compound	space group	system	method	remark	result
SiAs4Se8	C2, no. 5	-	r2SCAN+rVV10	-	mass density 3.35 g/cm³; formation energy with respect to competing phases 86 meV per atom; cohesive energy 3.11 eV atom⁻¹
V4Fe5CoAl2	I4/mmm, no. 139	-	MACE-MPA-0 (machine-learned potential)	-	θD from elastic constants 480.0 K
Cu2Be13Te14	Pm, no. 6	-	HSE06 hybrid DFT	-	calculated Eg^dir 1.08 eV
BaCoZn2Ga	P4/mmm, no. 123	-	r2SCAN meta-GGA	-	5p orbital population per Ba atom (occupied states) 6.0; centroid of the occupied Ba 5p PDOS (EF = 0) -13.96 eV; 3d orbital population per Co atom (occupied states) 8.1; centroid of the occupied Co 3d PDOS (EF = 0) -1.99 eV; 3d orbital population per Zn atom (occupied states) 10; centroid of the occupied Zn 3d PDOS (EF = 0) -7.26 eV
La3B4	Immm, no. 71	-	r2SCAN meta-GGA	-	average La Bader charge 1.02 e; average B Bader charge -0.76 e
La4Ir2Sn3Ge2	C2/m, no. 12	-	r2SCAN meta-GGA	-	interband ε2 at 0.5 eV 30; interband ε2 at 0.75 eV 22; interband ε2 at 1 eV 23; interband ε2 at 1.25 eV 21; interband ε2 at 1.5 eV 21; interband ε2 at 2 eV 18
Sc2SbAsO6	R3m, no. 160	(10-10) biaxial strain, ε∥ = +1.6%, ε⊥ = 0	r2SCAN meta-GGA	-	lowest zone-centre optic mode frequency (negative when imaginary) 73.56 cm-1
Rb2PtS2	Immm, no. 71	-	r2SCAN+rVV10	without LO-TO splitting	top zone-centre optical mode 353 cm-1
SnNb3S6	P63/mcm, no. 193	-	r2SCAN meta-GGA	-	phonon free energy at 50 K 45 meV per atom; phonon free energy at 100 K 42 meV per atom; phonon free energy at 200 K 29 meV per atom; phonon free energy at 298 K 7 meV per atom; phonon free energy at 600 K -103 meV per atom; phonon free energy at 1000 K -306 meV per atom
Ir2PdZn4	I4/mmm	-	r2SCAN meta-GGA	-	electronic density of states at the Fermi level N(EF) 0.18 per eV per atom
Mg2ZnO3	Cc, no. 9	-	r2SCAN meta-GGA	-	lattice parameter a 5.581 Å; b lattice parameter 9.655 Å; unit cell dimension c 5.591 Å; mass density 3.792 g/cm³; average distance from each atom to its closest neighbor 1.969 Å; interaxial angle β in the conventional cell 109.6 degrees
Zr4RhCu	Cmmm	-	r2SCAN meta-GGA	metallic, and in good metals electrons carry most of the heat	B/G 2.53; P-wave velocity VP 5.09 km s⁻¹; transverse speed of sound 2.59 km s⁻¹; mean sound speed 2.90 km s⁻¹; Debye temperature θD 322 K; minimum lattice thermal conductivity 0.79 W/m-K